With PBEsol, we obtain for MnCrSTe (P3m1, trigonal) a unit cell volume (4 atoms) of 68.39 Å³ and a volume per atom of 17.10 Å³.
Calculations on IrRuNaO6 (P312, trigonal) with HSE06 yield a unit cell volume (9 atoms) of 117.6 Å³.
Calculations on Sn3VS8 (R-3m, rhombohedral) with PET-OMat-S (machine-learned potential) yield a unit cell volume (hexagonal axes, Z = 3) of 841.4 Å³.
With PBE, we obtain for ruthenium (Ru) (Fm-3m, cubic) a unit cell volume (4 atoms) of 55.41 Å³.
With PBE, we obtain for ZnMgTe2 (P3m1, trigonal) a unit cell volume of 128.0 Å³ and a number of formula units Z of 1.
Calculations on AlMg3B8 (P6/mmm, hexagonal) with LDA yield a unit cell volume (Z = 1) of 106.8 Å³.
Calculations on WCaBa2S6 (I4/m, tetragonal) with vdW-DF2 yield a unit cell volume of 540.9 Å³, a number of atoms in the cell of 20 and a volume per atom of 27.04 Å³.
With PBEsol, we obtain for IrMo (P-6m2, hexagonal) a unit cell volume (Z = 1) of 29.06 Å³ and a volume per atom of 14.53 Å³.